{"compound": "tungsten(IV) telluride", "space_group": "Pmn21, No. 31", "method": "r2SCAN+rVV10", "volume of the unit cell (Z = 4) [Å³]": 317.0}
{"compound": "Mg2STe", "space_group": "R3m", "method": "DFT-PBEsol", "unit-cell volume (hexagonal axes) [Å³]": 330.5, "number of formula units Z": 3}
{"compound": "B4N3P", "space_group": "Amm2, No. 38", "method": "DFT-PBEsol", "unit cell volume [Å³]": 116.6, "number of formula units Z": 2, "volume per atom [Å³]": 7.288}
{"compound": "Al2Zn3S6", "space_group": "R3, No. 146", "method": "DFT-PBEsol", "volume of the conventional unit cell (hexagonal axes, Z = 3) [Å³]": 668.2}
{"compound": "ZnRb2O2", "space_group": "I4/mmm, No. 139", "method": "DFT-PBEsol", "unit cell volume (Z = 2) [Å³]": 225.0, "volume per atom [Å³]": 22.50}
{"compound": "AlGeP", "space_group": "R3m, No. 160", "method": "SCAN+rVV10", "cell volume V (hexagonal axes, 18 atoms) [Å³]": 380.3, "volume per atom [Å³]": 21.13}
{"compound": "ordered Zr0.5Ti0.5N", "space_group": "P4/mmm, No. 123", "method": "SevenNet-0 (machine-learned potential)", "unit cell volume (12 atoms) [Å³]": 132.7}
{"compound": "AgNi3", "space_group": "I4/mmm, No. 139", "method": "DFT (r2SCAN)", "unit cell volume [Å³]": 194.3, "number of formula units Z": 4}
{"compound": "Co2Mn5", "space_group": "R-3m, No. 166", "method": "DFT (r2SCAN)", "unit cell volume (hexagonal axes, 21 atoms) [Å³]": 267.5}
{"compound": "RaN2", "space_group": "C2/c, No. 15", "method": "HSEsol", "unit cell volume [Å³]": 232.4, "number of atoms in the cell": 12}
{"compound": "ScGaCu2O4", "space_group": "P-3m1, No. 164", "method": "AM05", "cell volume V [Å³]": 94.98, "number of atoms in the cell": 8}
{"compound": "Zr3GeO8", "space_group": "I-42m, No. 121", "method": "PET-OMat-S (machine-learned potential)", "unit cell volume (24 atoms) [Å³]": 269.8, "volume per atom [Å³]": 11.24}
{"compound": "MoPd2", "space_group": "Cmcm", "method": "MEAM (force field)", "volume of the conventional unit cell (Z = 4) [Å³]": 179.0}
{"compound": "NiHg2F6", "space_group": "P42/mnm, No. 136", "method": "PBE+U", "unit cell volume [Å³]": 276.3, "number of formula units Z": 2, "volume per atom [Å³]": 15.35}
{"compound": "SnSSe", "space_group": "R3m, No. 160", "method": "DFT (LDA)", "remark": "doubtful: it relaxed to a cell whose proportions differ from the given one's by over 8%", "cell volume (hexagonal axes) [Å³]": 196.5, "number of atoms in the cell": 9, "volume per atom [Å³]": 21.83}
{"compound": "VWSe2Te2", "space_group": "P-6m2, No. 187", "method": "rev-vdW-DF2", "unit-cell volume (6 atoms) [Å³]": 135.1, "volume per atom [Å³]": 22.52}
{"compound": "Ag2SiF8", "space_group": "C2/m, No. 12", "method": "DFT (r2SCAN)", "unit cell volume [Å³]": 279.4, "number of formula units Z": 2}
{"compound": "Zr2SnC MAX phase", "space_group": "P63/mmc", "method": "DFT (r2SCAN)", "cell volume (8 atoms) [Å³]": 144.6}
{"compound": "Au3Ni", "space_group": "C2/m, No. 12", "method": "DFT (r2SCAN)", "cell volume V [Å³]": 127.3, "number of atoms in the cell": 8}
{"compound": "YPt7Si2", "space_group": "I4/mmm", "method": "r2SCAN+rVV10", "cell volume (Z = 2) [Å³]": 320.4}
{"compound": "GaAgCuBO4", "space_group": "I-4, No. 82", "method": "MACE-MPA-0 (machine-learned potential)", "conventional cell volume [Å³]": 173.2, "number of formula units Z": 2}
{"compound": "B4N2PAs", "space_group": "Pmm2, No. 25", "method": "r2SCAN+D3(BJ)", "volume of the conventional unit cell (8 atoms) [Å³]": 103.5}
{"compound": "Cd4Hg2SeTe5", "space_group": "P3m1, No. 156", "method": "DFT (r2SCAN)", "unit cell volume (Z = 1) [Å³]": 410.9}
{"compound": "HfZrS4", "space_group": "Pmmn", "method": "DFT-PBE", "volume of the unit cell [Å³]": 247.6, "number of formula units Z": 2, "volume per atom [Å³]": 20.63}
{"compound": "Mn2La2Ge2N", "space_group": "C2/m, No. 12", "method": "DFT (r2SCAN)", "unit cell volume [Å³]": 274.7, "number of formula units Z": 2}
{"compound": "Mo3Mg2O11", "space_group": "P3, No. 143", "method": "DFT (r2SCAN)", "volume of the unit cell (16 atoms) [Å³]": 341.0}
{"compound": "Bi3Sn4Cs", "space_group": "P4/mmm, No. 123", "method": "DFT (LDA)", "unit cell volume (Z = 1) [Å³]": 283.5}
{"compound": "Zn3SeTe2", "space_group": "P3m1", "method": "DFT (LDA)", "unit cell volume [Å³]": 149.6, "number of formula units Z": 1}
{"compound": "Ba2BiTaO6", "space_group": "Amm2", "method": "MACE-MPA-0 (machine-learned potential)", "volume of the unit cell [Å³]": 346.7, "number of formula units Z": 2, "volume per atom [Å³]": 17.34}
{"compound": "Cu3GeO5", "space_group": "P2/m, No. 10", "method": "DFT (r2SCAN)", "unit cell volume (18 atoms) [Å³]": 185.0}
{"compound": "BiCu3", "space_group": "Fm-3m, No. 225", "method": "DFT (r2SCAN)", "unit cell volume [Å³]": 255.1, "number of atoms in the cell": 16}
{"compound": "ZnCu2O2", "space_group": "P41212, No. 92", "method": "DFT (r2SCAN)", "cell volume [Å³]": 240.4, "number of atoms in the cell": 20}